{"compound": "Bi2ZnO5 (bismuth zinc oxide)", "space_group": "Pbca", "method": "r2SCAN shifted to the HSE06 gap", "long-wavelength refractive index": 2.40, "electronic contribution to the dielectric constant": 5.77, "n(589 nm)": 2.73, "long-wavelength birefringence": 0.053, "optical birefringence at 589 nm": 0.158, "threshold energy for direct absorption of 1 per micrometer [eV]": 1.83}